Calculated properties

DFT (r2SCAN) gives cadmium mercury magnesium selenide (CdHg₃MgSe₅) (C222) a volume of the conventional unit cell of 1151 Å³ and a number of formula units Z of 4.